Calculated properties

At the DFT (r2SCAN) level, HfNbP (Pnma) shows an interband ε2 (3 eV) of 15 and an interband ε2 (5 eV) of 12. At the DFT (r2SCAN) level, NiAuGa (C2/m) shows an interband ε2 (0.5 eV) of 88, an interband ε2 (0.75 eV) of 52, an interband ε2 (1 eV) of 40, an interband ε2 (1.25 eV) of 46, an interband ε2 (1.5 eV) of 38 and an interband ε2 (2 eV) of 17. At the DFT (r2SCAN) level, YNi3Al2 (P6/mmm) shows an interband ε2 (0.5 eV) of 62, an interband ε2 (0.75 eV) of 42, an interband ε2 (1 eV) of 26, an interband ε2 (1.25 eV) of 19, an interband ε2 (1.5 eV) of 16 and an interband ε2 (2 eV) of 8.5. At the DFT (r2SCAN) level, ZnTi5N6 (C2/m) shows an interband ε2 (0.5 eV) of 25, an interband ε2 (0.75 eV) of 38, an interband ε2 (1 eV) of 36, an interband ε2 (1.25 eV) of 13, an interband ε2 (1.5 eV) of 6.4 and an interband ε2 (2 eV) of 2.9. At the DFT (r2SCAN) level, FeNi (I41/amd) shows an interband ε2 (0.5 eV) of 34, an interband ε2 (0.75 eV) of 34, an interband ε2 (1 eV) of 23, an interband ε2 (1.25 eV) of 19, an interband ε2 (1.5 eV) of 22 and an interband ε2 (2 eV) of 30. At the DFT (r2SCAN) level, BaLa4Al5 (P4/mmm) shows an interband ε2 (3 eV) of 9.7 and an interband ε2 (5 eV) of 4.6. According to DFT (r2SCAN), Sc3Mg (P4/mmm) has an interband ε2 (0.5 eV) of 75, an interband ε2 (0.75 eV) of 42, an interband ε2 (1 eV) of 29, an interband ε2 (1.25 eV) of 21, an interband ε2 (1.5 eV) of 19 and an interband ε2 (2 eV) of 14. According to DFT (r2SCAN), Pt5ZnBi (P4/mmm) has an interband ε2 (0.5 eV) of 49, an interband ε2 (0.75 eV) of 61, an interband ε2 (1 eV) of 84, an interband ε2 (1.25 eV) of 50, an interband ε2 (1.5 eV) of 41 and an interband ε2 (2 eV) of 32. According to DFT (r2SCAN), HfNi2B2 (I4/mmm) has an interband ε2 (0.5 eV) of 61, an interband ε2 (0.75 eV) of 59, an interband ε2 (1 eV) of 51, an interband ε2 (1.25 eV) of 34, an interband ε2 (1.5 eV) of 22 and an interband ε2 (2 eV) of 17. At the DFT (r2SCAN) level, La2PtSn4 (Amm2) shows an interband ε2 (3 eV) of 15 and an interband ε2 (5 eV) of 9.2. At the DFT (r2SCAN) level, BaPd4Ga6 (P-6m2) shows an interband ε2 (3 eV) of 9.2 and an interband ε2 (5 eV) of 6.2. At the DFT (r2SCAN) level, RhPdPt6 (P4/mmm) shows an interband ε2 (0.5 eV) of 181, an interband ε2 (0.75 eV) of 95, an interband ε2 (1 eV) of 57, an interband ε2 (1.25 eV) of 41, an interband ε2 (1.5 eV) of 33 and an interband ε2 (2 eV) of 24. According to DFT (r2SCAN), TaWRh6 (P4/mmm) has an interband ε2 (3 eV) of 34 and an interband ε2 (5 eV) of 10. According to DFT (r2SCAN), Ca3LaPd2 (Pmc21) has an interband ε2 (3 eV) of 6.8 and an interband ε2 (5 eV) of 4.7. According to r2SCAN+rVV10, Tl5TaSe6 (C2/m) has an interband ε2 (0.5 eV) of 39, an interband ε2 (0.75 eV) of 14, an interband ε2 (1 eV) of 7.9, an interband ε2 (1.25 eV) of 6.9, an interband ε2 (1.5 eV) of 8.3 and an interband ε2 (2 eV) of 12. According to DFT (r2SCAN), La2Au3Zn6 (P-62m) has an interband ε2 (3 eV) of 11 and an interband ε2 (5 eV) of 5.6.